Computed values

formula & space group & system & functional & remark & result \\
\hline
orthorhombic CsTmZnSe$_3$ & Cmcm, #63 & Zn vacancy defect & r2SCAN+rVV10 with HSE06 band edges & further charges may be stable & zero phonon line (electron capture at charge -1) 1.97 eV; relaxation energy (electron capture at charge -1) 0.60 eV; mean phonon energy (electron capture at charge -1) 15 meV; lower bound on the Huang Rhys factor (electron capture at charge -1) 39.8; classical barrier to nonradiative capture (electron capture at charge -1) 0.79 eV; emission peak if radiative (electron capture at charge -1) 1.38 eV \\
orthorhombic K$_2$Te$_3$ & Pnma, #62 & O-on-Te substitution, Wyckoff position 4c at (0.24, 0.25, 0.79) & r2SCAN+rVV10 with HSE06 band edges & further charges may be stable & zero phonon line (electron capture at charge +1) 0.99 eV; relaxation energy (electron capture at charge +1) 0.30 eV; mean phonon energy (electron capture at charge +1) 32 meV; lower bound on the Huang Rhys factor (electron capture at charge +1) 9.4; classical barrier to nonradiative capture (electron capture at charge +1) 0.39 eV; emission peak if radiative (electron capture at charge +1) 0.69 eV \\
rhombohedral ordered LiTa$_{0.25}$Nb$_{0.75}$O$_3$ & R3, #146 & Ta-on-Nb antisite, Wyckoff site 3a, x = 0, y = 0, z = 0.11 & r2SCAN with HSE06 band edges & further charges may be stable & zero phonon line (electron capture at charge +4) 4.08 eV; relaxation energy (electron capture at charge +4) 3.23 eV \\
tetragonal TbPO$_4$ & I4$_1$/amd, #141 & F-on-O substitution & r2SCAN with HSE06 band edges & - & zero phonon line (hole capture at charge -1) 4.39 eV; relaxation energy (hole capture at charge -1) 2.03 eV; mean phonon energy (hole capture at charge -1) 70 meV; classical barrier to nonradiative capture (hole capture at charge -1) 0.69 eV; emission peak if radiative (hole capture at charge -1) 2.36 eV; emission width at 300 K (hole capture at charge -1) 0.95 eV \\